DFT results

At the r2SCAN meta-GGA level, L12 ScIn$_3$ shows a number of electrons in occupied 3d states per Sc atom of 2.0, a scandium 3d band centre (filled states only, Fermi level at zero) of -1.75 eV, a number of electrons in occupied 5s states per In atom of 1.1, an indium 5s band centre (filled states only, Fermi level at zero) of -5.70 eV, a number of electrons in occupied 5p states per In atom of 2.1 and an indium 5p band centre (filled states only, Fermi level at zero) of -3.52 eV. At the r2SCAN+U level, AgMnCl$_3$ (silver manganese chloride) (space group R$\bar{3}$, #148) shows a number of electrons in occupied 4d states per Ag atom of 9.9, an occupied Ag 4d band centre relative to the VBM of -1.61 eV, a number of electrons in occupied 3d states per Mn atom of 5.2, an occupied Mn 3d band centre relative to the VBM of -3.06 eV, a number of electrons in occupied 3p states per Cl atom of 5.6 and an occupied Cl 3p band centre relative to the VBM of -2.80 eV. At the r2SCAN meta-GGA level, NbPdSn intermetallic (space group P6$_3$/mmc, #194) shows a number of electrons in occupied 5p states per Sn atom of 2.8 and a tin 5p band centre (filled states only, Fermi level at zero) of -3.75 eV. According to r2SCAN+rVV10, NaInSnSe$_4$ (sodium indium tin selenide) (space group I$\bar{4}$, #82) has a number of electrons in occupied 4p states per Se atom of 4.6 and an occupied Se 4p band centre relative to the VBM of -1.49 eV. At the r2SCAN meta-GGA level, Y4CoAl (space group C2/c) shows a number of electrons in occupied 4d states per Y atom of 2.1, an yttrium 4d band centre (filled states only, Fermi level at zero) of -1.42 eV, a number of electrons in occupied 3d states per Co atom of 7.9, a cobalt 3d band centre (filled states only, Fermi level at zero) of -1.88 eV, a number of electrons in occupied 3p states per Al atom of 2.5 and an aluminum 3p band centre (filled states only, Fermi level at zero) of -1.53 eV. At the r2SCAN meta-GGA level, YPd$_4$Sn intermetallic (space group C2/m, #12) shows a number of electrons in occupied 5p states per Sn atom of 2.7 and a tin 5p band centre (filled states only, Fermi level at zero) of -3.61 eV. According to r2SCAN meta-GGA, LaNi$_4$Rh intermetallic (space group Cmmm, #65) has a number of electrons in occupied 4d states per Rh atom of 8.4 and a rhodium 4d band centre (filled states only, Fermi level at zero) of -2.38 eV. At the r2SCAN+rVV10 level, Cs$_2$ZnSn$_3$Se$_8$ (cesium zinc tin selenide) (space group P2$_1$2$_1$2$_1$, #19) shows a number of electrons in occupied 5p states per Cs atom of 6.0, an occupied Cs 5p band centre relative to the VBM of -7.77 eV, a number of electrons in occupied 3d states per Zn atom of 10, an occupied Zn 3d band centre relative to the VBM of -5.85 eV, a number of electrons in occupied 5s states per Sn atom of 1.3 and an occupied Sn 5s band centre relative to the VBM of -7.67 eV. At the r2SCAN+rVV10 level, BiSc$_4$Te$_3$ (bismuth scandium telluride) (space group I4/mmm, #139) shows a number of electrons in occupied 6s states per Bi atom of 1.7, a bismuth 6s band centre (filled states only, Fermi level at zero) of -11.74 eV, a number of electrons in occupied 6p states per Bi atom of 4.1, a bismuth 6p band centre (filled states only, Fermi level at zero) of -3.11 eV, a number of electrons in occupied 3d states per Sc atom of 1.9 and a scandium 3d band centre (filled states only, Fermi level at zero) of -2.79 eV. According to r2SCAN meta-GGA, ScIrSn intermetallic (space group P$\bar{6}$2m, #189) has a number of electrons in occupied 3d states per Sc atom of 1.8, a scandium 3d band centre (filled states only, Fermi level at zero) of -2.21 eV, a number of electrons in occupied 5d states per Ir atom of 8.2, an iridium 5d band centre (filled states only, Fermi level at zero) of -2.62 eV, a number of electrons in occupied 5s states per Sn atom of 1.4 and a tin 5s band centre (filled states only, Fermi level at zero) of -8.10 eV. According to r2SCAN+U, CaCuMg$_{30}$O$_{32}$ (calcium copper magnesium oxide) (space group P4/mmm, #123) has a number of electrons in occupied 3d states per Cu atom of 9.2, an occupied Cu 3d band centre relative to the VBM of -3.50 eV, a number of electrons in occupied 2p states per O atom of 5.5 and an occupied O 2p band centre relative to the VBM of -2.55 eV. According to r2SCAN meta-GGA, Zr$_2$CuSi (zirconium copper silicide) (space group P2$_1$/m, #11) has a number of electrons in occupied 4d states per Zr atom of 3.1, a zirconium 4d band centre (filled states only, Fermi level at zero) of -1.68 eV, a number of electrons in occupied 3d states per Cu atom of 9.6, a copper 3d band centre (filled states only, Fermi level at zero) of -3.63 eV, a number of electrons in occupied 3p states per Si atom of 3.2 and a silicon 3p band centre (filled states only, Fermi level at zero) of -2.76 eV.